First-principles data

With r2SCAN, we obtain for triclinic Li1 Mg3 Mn3 N14 Ti7 [No. 1] an E_form of -1.4 eV per atom. With r2SCAN, we obtain for rhombohedral Nb1 O6 Rb2 Ta1 [No. 160] an E_form of -2.8 eV per atom. With rSCAN, we obtain for alpha-MnSe [Fm-3m] (remark: not the ground state) an E_form of -0.9 eV per atom. Measurements on it find a formation enthalpy of -177.9 kJ/mol, or -0.9219 eV/atom (α, 298 K). With r2SCAN, we obtain for monoclinic Ag1 Ir1 Nd2 [No. 11] an E_form of -0.6 eV per atom. With r2SCAN, we obtain for tetragonal Mg3 Pt4 Ta1 [No. 123] an E_form of -0.8 eV per atom. With r2SCAN, we obtain for monoclinic Ta4 Ti1 W1 [No. 12] an E_form of 0.0 eV per atom. With r2SCAN, we obtain for tetragonal Mg1 Rh1 Sn4 [No. 140] an E_form of -0.2 eV per atom. With GAM, we obtain for orthorhombic As2 B5 Sb3 [No. 44] an E_form of 0.4 eV per atom. With r2SCAN, we obtain for monoclinic K1 N1 O2 [No. 14] an E_form of -1.0 eV per atom. Experimentally, K1 N1 O2 (phase not stated) has a formation enthalpy of -370.3 kJ/mol (298 K). Calculations on hexagonal In3 Pt1 Sn2 Y3 [No. 189] with r2SCAN yield an E_form of -0.8 eV per atom. Calculations on triclinic Fe2 O8 P2 Ra1 [No. 2] with r2SCAN+U yield an E_form of -2.5 eV per atom. With r2SCAN+rVV10, we obtain for orthorhombic Hf1 O8 Si2 Sn1 [No. 65] an E_form of -2.7 eV per atom. With r2SCAN+U+rVV10, we obtain for HgMn4Br8 [R-3m] an E_form of -1.1 eV per atom. Calculations on Sr2Cu3InSn4 [P-4m2] with r2SCAN yield an E_form of -0.4 eV per atom. Calculations on trigonal Au1 Ba6 Pd1 [No. 163] with r2SCAN yield an E_form of -0.4 eV per atom. Calculations on rhombohedral C3 O1 Ti4 [No. 166] with PBEsol yield an E_form of -1.4 eV per atom.